Simulation summary

Compound	Symmetry	Theory	Shear modulus [GPa]	Young's modulus [GPa]	Poisson ratio	Density [g/cm³]	Hydrostatic bulk modulus [GPa]	Universal anisotropy index
monoclinic C₆H₈O₆	P2₁, monoclinic	r2SCAN+rVV10	11.3	28.9	0.28	1.87	22.2	0.94